Computed values

With PBEsol+D4, we obtain for ordered Cs₀.₅Rb₀.₅H (space group R3m) a cell volume (hexagonal axes) of 318.0 Å³, a number of atoms in the cell of 12 and a volume per atom of 26.50 Å³.
Calculations on Ga₃Cu₁₂Ge (space group Fmm2) with MACE-MPA-0 (machine-learned potential) yield a cell volume V of 811.8 Å³ and a number of atoms in the cell of 64.
Calculations on WHf₄N₄ (space group I4/m) with r²SCAN yield a unit-cell volume of 219.3 Å³ and a number of formula units Z of 2.
Calculations on CdCa₄O₅ (space group I4/m) with HSEsol yield a unit cell volume of 264.2 Å³ and a number of atoms in the cell of 20.
With PBEsol, we obtain for MgZn3S2Se2 (space group Amm2) a unit-cell volume (16 atoms) of 345.8 Å³.
With SevenNet-0 (machine-learned potential), we obtain for Ga₄Mo₃ (space group Immm) a unit cell volume (14 atoms) of 214.8 Å³.
Calculations on HgCd₃Se₄ (space group P4̄3m) with HSE06 yield a cell volume V of 233.2 Å³, a number of formula units Z of 1 and a volume per atom of 29.15 Å³.
With r²SCAN, we obtain for In₄MnSr (space group Cmcm) a cell volume of 614.6 Å³ and a number of formula units Z of 4.
Calculations on Hf₂SiNi₄Ge₄ (space group Immm) with MACE-MPA-0 (machine-learned potential) yield a unit cell volume of 329.7 Å³ and a number of atoms in the cell of 22.
With r²SCAN, we obtain for MnCaGe (space group P4/nmm) a cell volume V (6 atoms) of 128.2 Å³.
Calculations on Y₃CuSi₂Al₃ (space group P6̄2m) with PET-OMAD-S (machine-learned potential) yield a conventional cell volume of 167.8 Å³ and a number of atoms in the cell of 9.
With HSEsol, we obtain for Nb₂ZnB₆ (space group P6/mmm) a unit cell volume (9 atoms) of 80.29 Å³.